{"compound": "tetragonal Nb6Bi", "space_group": "P4/nmm", "method": "r²SCAN", "volume of the unit cell (14 atoms) [Å³]": 280.8}
{"compound": "monoclinic Sn2PbSiGe4", "space_group": "Pm", "method": "r²SCAN+rVV10", "unit cell volume [Å³]": 217.1, "number of formula units Z": 1}
{"compound": "BaPdSb3", "space_group": "Cmcm", "method": "r²SCAN+rVV10", "unit-cell volume (20 atoms) [Å³]": 560.8}
{"compound": "Sn2Te3", "space_group": "Pnma", "method": "vdW-DF3-opt2", "unit-cell volume [Å³]": 645.8, "number of atoms in the cell": 20, "volume per atom [Å³]": 32.29}
{"compound": "orthorhombic CsFeMoO5", "space_group": "Pnma", "method": "r²SCAN", "conventional cell volume (Z = 4) [Å³]": 676.5}
{"compound": "trigonal MgSc2SnO6", "space_group": "P-3m1", "method": "r²SCAN+D3(BJ)", "unit cell volume (10 atoms) [Å³]": 122.2}
{"compound": "Mn3Fe3Pt2Ni2", "space_group": "P4mm", "method": "HSE", "remark": "doubtful: it relaxed to a cell whose proportions differ from the given one's by over 8%", "unit cell volume (10 atoms) [Å³]": 137.5}
{"compound": "monoclinic ClI", "space_group": "P21/c", "method": "r²SCAN+D3(BJ)", "volume of the conventional unit cell (Z = 4) [Å³]": 276.4}
{"compound": "cubic GeP2", "space_group": "Pa-3", "method": "MACE-MPA-0 (machine-learned potential)", "cell volume [Å³]": 216.6, "number of atoms in the cell": 12}
{"compound": "tetragonal ordered Cd0.5Hg0.5S", "space_group": "I-42d", "method": "r²SCAN", "unit cell volume [Å³]": 412.9, "number of atoms in the cell": 16}
{"compound": "tetragonal Cs2CrF5", "space_group": "P4/mmm", "method": "GGA-PBEsol", "unit cell volume (Z = 1) [Å³]": 167.3, "volume per atom [Å³]": 20.91}
{"compound": "tetragonal InHf2Ti", "space_group": "P4/mmm", "method": "HSE", "unit-cell volume (4 atoms) [Å³]": 83.83, "volume per atom [Å³]": 20.96}
{"compound": "trigonal HfZrS4", "space_group": "P-3m1", "method": "PBE+D3(BJ)", "cell volume [Å³]": 259.8, "number of formula units Z": 2}
{"compound": "Sr2Ca4N3Cl3", "space_group": "P-3m1", "method": "r²SCAN", "volume of the unit cell [Å³]": 242.9, "number of atoms in the cell": 12}
{"compound": "tetragonal MgCo4In3", "space_group": "P4/mmm", "method": "r²SCAN", "conventional cell volume (Z = 1) [Å³]": 114.5}
{"compound": "monoclinic CdPSe2S", "space_group": "C2/m", "method": "r²SCAN+rVV10", "volume of the conventional unit cell [Å³]": 480.2, "number of atoms in the cell": 20, "volume per atom [Å³]": 24.01}
{"compound": "rhombohedral Sb2Se2Te", "space_group": "R-3m", "method": "PET-OMAD-S+D3(BJ) (machine-learned potential)", "cell volume (hexagonal axes) [Å³]": 394.5, "number of formula units Z": 3}
{"compound": "InGa5P4As2", "space_group": "P1", "method": "HSE", "volume of the unit cell (12 atoms) [Å³]": 264.5}
{"compound": "orthorhombic ordered Cd0.5Hg0.5Se0.25Te0.75", "space_group": "Pmm2", "method": "LDA", "conventional cell volume [Å³]": 253.1, "number of atoms in the cell": 8, "volume per atom [Å³]": 31.64}
{"compound": "cubic Pb3P4", "space_group": "P-43m", "method": "OFR2", "cell volume V (Z = 1) [Å³]": 187.3, "volume per atom [Å³]": 26.76}
{"compound": "rhombohedral VF3", "space_group": "R-3c", "method": "r²SCAN+U", "unit-cell volume (hexagonal axes, Z = 6) [Å³]": 301.7}
{"compound": "monoclinic Pb4Se2STe", "space_group": "Pm", "method": "mBEEF", "unit-cell volume [Å³]": 294.8, "number of formula units Z": 1}
{"compound": "tetragonal AuSn5Sb4", "space_group": "I4/mmm", "method": "GGA-PBEsol", "conventional cell volume (20 atoms) [Å³]": 540.2}
{"compound": "orthorhombic IrRh2Fe3Pt2", "space_group": "Fmmm", "method": "MACE-MPA-0 (machine-learned potential)", "volume of the conventional unit cell [Å³]": 451.8, "number of formula units Z": 4}
{"compound": "cubic Li3Bi", "space_group": "Fm-3m", "method": "HSE", "unit cell volume (16 atoms) [Å³]": 295.8}
{"compound": "Pb4SnS3Se2", "space_group": "Imm2", "method": "LDA", "unit cell volume [Å³]": 515.1, "number of formula units Z": 2}
{"compound": "InSb", "method": "r²SCAN", "conventional cell volume (8 atoms) [Å³]": 281.9}
{"compound": "tetragonal HfPdPt", "space_group": "I4mm", "method": "r²SCAN", "unit cell volume (Z = 2) [Å³]": 102.0, "volume per atom [Å³]": 17.00}
{"compound": "monoclinic Sn3Ge2Si", "space_group": "Cm", "method": "PET-MAD-S 1.6 (machine-learned potential)", "unit-cell volume [Å³]": 339.4, "number of atoms in the cell": 12, "volume per atom [Å³]": 28.28}
{"compound": "EuGaO3", "space_group": "Pnma", "method": "r²SCAN", "unit cell volume (Z = 4) [Å³]": 225.6, "volume per atom [Å³]": 11.28}
{"compound": "triclinic Na8GeO3N2", "space_group": "P1", "method": "r²SCAN", "unit-cell volume [Å³]": 210.7, "number of atoms in the cell": 14}
{"compound": "tetragonal ScPdC2", "space_group": "P4/nmm", "method": "PET-OMat-S (machine-learned potential)", "cell volume V [Å³]": 97.29, "number of formula units Z": 2}